Task: estimate the DFT (r2SCAN) result for MgAu4 (Imma).
Answer: mean net atomic charge of Mg from Bader analysis 1.65 e and mean net atomic charge of Au from Bader analysis -0.41 e

Task: estimate the DFT (r2SCAN) result for La2Au2Al3 (C2/m).
Answer: average Bader volume of La 22.9 Å^3, average Bader volume of Au 30.5 Å^3 and average Bader volume of Al 16.2 Å^3